{"formula": "tetragonal Zr₈LiPdAg₂", "sg": "I4/mmm, no. 139", "case": "shear strain of +4.5% between the [100] and [001] directions", "xc": "PET-OMat-S (machine-learned potential)", "remark": "without LO-TO splitting", "highest Γ-point phonon frequency [1/cm]": 395}
{"formula": "Cs3In2Br7", "sg": "I4/mmm", "xc": "r2SCAN+rVV10", "plasma energy ħω_p [eV]": 2.34, "square root of the mean-square Fermi velocity [×10⁵ m/s]": 6.80, "figure of merit ρ0λ [×10⁻¹⁶ Ω m²]": 64.3, "lowest plasma frequency ωp [eV]": 0.05, "ħω_p (max) [eV]": 2.86, "resistivity–mean free path product along the best axis [×10⁻¹⁶ Ω m²]": 42.9}
{"formula": "orthorhombic ScZnAl₂", "sg": "Ama2, no. 40", "xc": "r2SCAN", "Sc-site Vzz [×10²¹ V/m²]": 1.63, "EFG asymmetry parameter η at the Sc site": 0.10, "magnitude of the Sc quadrupole coupling constant [MHz]": 8.69, "highest-frequency Sc NQR line [MHz]": 1.86, "Zn-site Vzz [×10²¹ V/m²]": -2.03, "EFG asymmetry parameter η at the Zn site": 0.65}
{"formula": "hexagonal La₂Ni₂SbP", "sg": "P6̄m2, no. 187", "xc": "r2SCAN", "C11 [GPa]": 162, "C12 [GPa]": 90.7, "C13 [GPa]": 64.2, "C33 [GPa]": 128, "C44 [GPa]": 45.4}
{"formula": "trigonal CoGe₄", "sg": "P3₁21, no. 152", "xc": "PBEsol", "remark": "without LO-TO splitting", "highest Γ-point phonon frequency [1/cm]": 267}
{"formula": "La2Pd6Sb3", "sg": "P-62m", "xc": "r2SCAN", "La-site Vzz [×10²¹ V/m²]": 3.34, "EFG asymmetry parameter η at the La site": 0.00, "magnitude of the La quadrupole coupling constant [MHz]": 16.6, "highest-frequency La NQR line [MHz]": 3.56, "Sb-site Vzz [×10²¹ V/m²]": -2.99, "EFG asymmetry parameter η at the Sb site": 0.94}
{"formula": "monoclinic HfSeTe", "sg": "P2₁/m, no. 11", "xc": "rev-vdW-DF2", "electronic density of states near the Fermi level (within about 0.2 eV) [states/eV per atom]": 0.162}
{"formula": "rhombohedral barium bismuthate", "case": "(101̄0) face, 3.6 Å thin film", "xc": "PET-MAD-S 1.6 (machine-learned potential)", "surface energy per unit area [J/m^2]": 0.77}
{"formula": "amorphous B2Ca2O5 on GaN", "xc": "r2SCAN with hybrid band edges", "remark": "a learned potential made the glass", "valence band offset (hole barrier) [eV]": 1.241}
{"formula": "orthorhombic CsRbZn₂MnTe₄", "sg": "Ima2, no. 46", "case": "(010) face", "xc": "r2SCAN+rVV10", "surface ionization energy [eV]": 4.56}
{"formula": "Sc5Pd6Al", "sg": "Immm", "xc": "r2SCAN", "R at λ = 450 nm [%]": 28, "R at λ = 550 nm [%]": 38, "R at λ = 633 nm [%]": 54, "R at λ = 650 nm [%]": 58}
{"formula": "orthorhombic CsYbI₃", "sg": "Pnma, no. 62", "xc": "HSE12", "remark": "4f levels left out", "theoretical minimum direct energy gap [eV]": 5.247}